{"compound": "rock-salt CaSe", "space_group": "Fm-3m", "method": "PET-OMat (a learned potential that was trained on PBE), at its own relaxed structure and not DFT's", "cell volume V [Å³]": 212.4, "number of atoms in the cell": 8, "volume per atom [Å³]": 26.55}
{"compound": "rock-salt LuSe", "method": "PET-OMat-S (machine-learned potential)", "cell volume V [Å³]": 179.1, "number of formula units Z": 4, "volume per atom [Å³]": 22.38}
{"compound": "SnGe3Se3Te", "space_group": "Pm", "method": "r2SCAN+rVV10", "cell volume V [Å³]": 207.5, "number of formula units Z": 1}
{"compound": "half-Heusler SnPtHf", "method": "DFT-PBEsol", "cell volume V [Å³]": 251.3, "number of formula units Z": 4}
{"compound": "CrBaO4", "space_group": "I41/a", "method": "DFT (r2SCAN)", "cell volume V (24 atoms) [Å³]": 375.6, "volume per atom [Å³]": 15.65}
{"compound": "C54 TiSi2", "space_group": "Fddd", "method": "DFT-PBEsol", "cell volume V (Z = 8) [Å³]": 330.9}
{"compound": "Ru3MoSi2", "space_group": "P4/mmm", "method": "TPSS", "cell volume V [Å³]": 78.84, "number of atoms in the cell": 6}
{"compound": "InGaAsP", "space_group": "Cm", "method": "WC", "cell volume V (16 atoms) [Å³]": 393.1}
{"compound": "SnTl2S3", "space_group": "P-1", "method": "r2SCAN+rVV10", "cell volume V (12 atoms) [Å³]": 341.9}
{"compound": "Al3B3N3Sb2P", "space_group": "P31m", "method": "vdW-DF3-opt2", "cell volume V (Z = 1) [Å³]": 161.4, "volume per atom [Å³]": 13.45}
{"compound": "ScLuPCl", "space_group": "R3m", "method": "MACE-MPA-0 (machine-learned potential)", "remark": "doubtful: it relaxed to a cell whose proportions differ from the given one's by over 8%", "cell volume V (hexagonal axes, 12 atoms) [Å³]": 253.0, "volume per atom [Å³]": 21.08}
{"compound": "AlGaZr", "space_group": "Pmma", "method": "PET-MAD-S 1.6 (machine-learned potential)", "remark": "doubtful: it relaxed to a cell whose proportions differ from the given one's by over 8%", "cell volume V [Å³]": 106.6, "number of atoms in the cell": 6, "volume per atom [Å³]": 17.76}
{"compound": "HfPdBi2Se6", "space_group": "P3", "method": "r2SCAN+rVV10", "cell volume V (Z = 8) [Å³]": 2141}
{"compound": "NiPtFeMn", "space_group": "P4mm", "method": "DFT-PBEsol", "cell volume V (4 atoms) [Å³]": 50.35}
{"compound": "Ga5P3AsSb", "space_group": "R3m", "method": "hybrid DFT (HSE06)", "cell volume V (hexagonal axes, 30 atoms) [Å³]": 674.7}
{"compound": "ZrSe5", "space_group": "Cmcm", "method": "vdW-DF3-opt1", "cell volume V [Å³]": 619.4, "number of atoms in the cell": 24}
{"compound": "Ag2CuIn4", "space_group": "C2/m", "method": "MACE-MPA-0 (machine-learned potential)", "cell volume V [Å³]": 308.6, "number of atoms in the cell": 14, "volume per atom [Å³]": 22.05}
{"compound": "cubic antiperovskite Mg3NSb", "method": "DFT (r2SCAN)", "cell volume V (5 atoms) [Å³]": 81.97}
{"compound": "Pd2LaCaP2", "space_group": "C2/m", "method": "DFT-PBEsol", "cell volume V [Å³]": 238.1, "number of atoms in the cell": 12, "volume per atom [Å³]": 19.84}
{"compound": "MnP-type WP", "space_group": "Pnma", "method": "DFT-PBEsol", "cell volume V (Z = 4) [Å³]": 114.2}
{"compound": "CuSrLiCl6", "space_group": "P312", "method": "HISS", "cell volume V (Z = 1) [Å³]": 215.2, "volume per atom [Å³]": 23.91}
{"compound": "AlCu2Ba", "space_group": "C2/m", "method": "HISS", "cell volume V [Å³]": 187.8, "number of atoms in the cell": 8}
{"compound": "Mn2CuNaF8", "space_group": "P-1", "method": "DFT (r2SCAN)", "cell volume V (Z = 1) [Å³]": 150.2, "volume per atom [Å³]": 12.52}
{"compound": "V6P4O19H3F", "space_group": "P1", "method": "r2SCAN+U", "cell volume V (Z = 1) [Å³]": 358.4}